Simulation summary

crystal, space group, functional, remark, result
NiAs-type chromium antimonide, -, r2SCAN, other calculations of this phase find no net moment, total magnetic moment per formula unit 3.1 μB
Sc5Ir2Sn4, Pbam, r2SCAN, -, magnetic moment 0.00 μB per formula unit
VCuSn4, P4/mcc, r2SCAN, -, total spin moment 0.00 μB/formula unit
AsHS2, Pna2_1, r2SCAN, -, magnetic moment 0.00 μB/formula unit
PtCu3, Pm-3m, r2SCAN+rVV10, -, total magnetic moment per formula unit 0.00 μB
LaYMgO4, P-3m1, r2SCAN, -, net moment 0.00 μB/formula unit
La3Co3Sb, P6_3/m, r2SCAN, another spin order may be lower, net moment 2.95 μB per formula unit
AgPdAs2O7, C2, r2SCAN, -, total spin moment per formula unit 0.00 μB
RhSi, Pnma, PBEsol, -, net moment per formula unit 0.00 μB
CoC4N2H8O4, C2/m, HSE06+D3, another spin order may be lower, total magnetic moment per formula unit 3.00 μB
MnFeCo3PtNi2, P2/m, r2SCAN+rVV10, another spin order may be lower, net moment per formula unit 13.83 μB
Ba3Ce2PuO9, P-3m1, r2SCAN, -, net moment 4.00 μB per formula unit
Sc4Sb3S, Cmmm, r2SCAN+rVV10, -, net magnetic moment 0.00 μB/formula unit
V2WMoS8, P-6m2, LDA+U, another spin order may be lower, magnetic moment per formula unit 2.02 μB
Ba2GaAl3Si4, P-4m2, r2SCAN, -, net magnetic moment 0.00 μB/formula unit
Li3AuAl4Te8, P-4, r2SCAN, -, magnetic moment per formula unit 0.00 μB
NaGaSnN2, P63mc, HSE06, -, magnetic moment 0.00 μB/formula unit
cobalt hexafluorozirconate, R-3, r2SCAN+rVV10, -, total magnetic moment 0.00 μB/formula unit
PuGe3, P4/mmm, HSE06, -, net magnetic moment 0.00 μB per formula unit
LiMgFeF6, P4_2nm, PBE+U, -, magnetic moment 0.00 μB/formula unit
V2Pt3S3Se7, P3m1, vdW-DF-C09, another spin order may be lower, net magnetic moment per formula unit 2.52 μB
NdIrCuGe2, P4/nmm, PBE, 4f moments left out, magnetic moment 0.00 μB per formula unit
Fe3PtCo2, P4/mmm, PBE, another spin order may be lower, total spin moment 12.15 μB/formula unit
Na3(N3)2F, Immm, HSE06, -, total spin moment 0.00 μB/formula unit